DFT results

Q: What does DFT-PBEsol give for AuInSn [P4/nmm]?
A: The bulk modulus is 73 GPa.

Q: What does RPBE give for ordered Mg0.75Cd0.25O [P-43m]?
A: The bulk modulus is 97 GPa.

Q: What does r2SCAN+rVV10 give for BiAuTe [C2/c]?
A: The bulk modulus is 40 GPa.

Task: estimate the r2SCAN+rVV10 result for TlGeTe2 [C2/c].
Answer: bulk modulus 29 GPa